Computed values

r²SCAN gives KAlBiH (space group P3m1) a computed band gap of 1.12 eV. r²SCAN gives MnCo$_5$ (space group P$\bar{6}$2m) a reflectance (450 nm) of 62 %, a reflectance (550 nm) of 66 %, a reflectance (633 nm) of 66 % and a reflectance (650 nm) of 65 %. r²SCAN+rVV10 predicts that C$_3$H$_5$N$_5$ (space group P2$_1$/c) has a bulk modulus of 16 GPa. r²SCAN+rVV10 predicts that P6$_3$mc CuI(0001)A/R$\bar{3}$m Bi$_2$GeTe$_4$(0001) has a work of separation of 0.42 J/m² and a shortest distance across of 2.58 Å. r²SCAN predicts that Ta$_2$AlC MAX phase (space group P6$_3$/mmc) has a phonon energy below which half of the resistivity at 77 K lies of 17 meV. r²SCAN+rVV10 predicts that C32H20Co2N2O8 (space group C2/m) has an electrons per atom (filled shells, C 2p) of 2.6, a band centre from the valence band top (filled shells, C 2p) of -5.83 eV, an electrons per atom (filled shells, O 2p) of 4.6 and a band centre from the valence band top (filled shells, O 2p) of -5.14 eV. r²SCAN gives Mg$_2$FeRh$_3$ (space group P4/mmm) a field gradient Vzz (Mg) of -0.03 ×10²¹ V/m², a field gradient Vzz (Fe) of -0.45 ×10²¹ V/m² and a field gradient's asymmetry (Fe) of 0.00. HSE predicts that Ga$_2$Te$_2$S (space group Cc) has a computed least direct gap of 2.25 eV, a computed band gap with spin-orbit coupling of 2.04 eV and a computed least direct gap with spin-orbit coupling of 2.04 eV. r²SCAN gives TbPdIn (space group P$\bar{6}$2m) an interband ε2 (3 eV) of 11 and an interband ε2 (5 eV) of 6.8. r²SCAN gives Tb$_2$GeTaN$_5$ (space group Cmc2$_1$) (remark: 4f levels left out) an energy above hull of 0.0 meV/atom, a density of 9.75 g/cm³ and a formation energy with spin-orbit coupling of -1.313 eV/atom. r²SCAN predicts that the (110) facet of MgHgZn$_2$S$_4$ (space group I$\bar{4}$2m) (top layer MgHgS$_2$, then Zn$_2$S$_2$ and, on the other side, top layer Zn$_2$S$_2$, then MgHgS$_2$) has a mean surface energy of 0.49 J/m², a filled surface states above valence top of 0.15 eV and a mean tensile surface stress averaged over directions of 0.2 N/m. r²SCAN gives MnNbVSe$_4$ (space group Cm) a shear modulus of 37.3 GPa, a Young's modulus of 92.8 GPa, a Poisson ratio of 0.24, a density of 5.98 g/cm³, a hydrostatic bulk modulus of 60.6 GPa and a universal anisotropy index of 0.29. DFT-LDA predicts that C$_{10}$H$_{14}$FeN$_4$O$_{12}$ (space group P$\bar{1}$) has a net magnetic moment of 0.10 μB/atom. diffusion Monte Carlo on cohesion (with LDA's fixed nodes, against r²SCAN) gives MgB$_2$O$_4$ (space group C2/c) a correction by diffusion Monte Carlo to the cohesive energy of -0.02 eV per atom. r²SCAN gives HfPd$_6$In (space group P4/mmm) (remark: metallic, and in good metals electrons carry most of the heat) a bulk over shear modulus of 2.43, a longitudinal sound speed of 4.70 km/s, a transverse sound speed of 2.43 km/s, a mean sound speed of 2.72 km/s, a Debye temperature of 322 K and a minimum lattice thermal conductivity of 0.84 W/(m K). r²SCAN predicts that PbNb$_5$Se$_8$ (space group C2/m) has a states at the Fermi level of 0.33 per eV per atom. r²SCAN+U gives FeGa$_2$SnO$_6$ (space group P1) a bulk over shear modulus of 2.68, a longitudinal sound speed of 6.70 km/s, a transverse sound speed of 3.35 km/s, a mean sound speed of 3.75 km/s, a Debye temperature of 509 K and a minimum lattice thermal conductivity of 1.5 W/(m K). r²SCAN+rVV10 gives Ba5CrN5 (space group C2/m) an elastic constant (C46) of -0.6 GPa. GGA-PBEsol predicts that BaRuAs (space group P4/nmm) ((001) biaxial strain, ε$_∥$ = +2%, ε$_⊥$ = 0) has a lowest optical phonon at the zone centre (negative if imaginary) of 63.59 cm⁻¹. r²SCAN+U gives Li$_2$MnSn$_3$O$_8$ (space group R$\bar{3}$m) an electron density of states mass of 0.37 m_e, an effective density of conduction states at 300 K of 5.7e+18 per cm³, a distance to the next conduction band of its spin of 1.22 eV, a hole mass of 24 m_e, a hole density of states mass of 25 m_e and an effective density of valence states at 300 K of 3.1e+21 per cm³. r²SCAN+rVV10 gives Tl$_2$MnZr$_2$Se$_6$ (space group C2/m) a distance to the next valence band of its spin of 0.05 eV. r²SCAN gives Zr2Pt3CuSi4 (space group P-4m2) a colour CIELAB (L*) of 75, a colour CIELAB (a*) of 0.00, a colour CIELAB (b*) of 1 and a colour CIELAB (C*) of 1. r²SCAN+rVV10 predicts that TcCl$_4$ (space group Pbca) has a vibrational free energy (50 K) of 36 meV/atom, a vibrational free energy (100 K) of 32 meV/atom, a vibrational free energy (200 K) of 13 meV/atom, a vibrational free energy (298 K) of -16 meV/atom, a vibrational free energy (600 K) of -146 meV/atom and a vibrational free energy (1000 K) of -378 meV/atom. r²SCAN, Reuss's bound at 300 K gives LaMn$_4$Si$_2$ (space group Cmmm) a Reuss bulk modulus at 300 K by r2SCAN of 75.5 GPa.